Simulation summary

Formula; Space group; Functional; Zero-frequency electronic refractive index; High-frequency dielectric constant ε∞; RI at 589 nm; Birefringence in the long-wavelength limit; Refractive-index anisotropy at 589 nm; Abbe number
C₈H₆F₃IO₆S; P-1; r²SCAN+rVV10 shifted to the HSE06 gap; 1.73; 2.99; 1.77; 0.326; 0.366; 24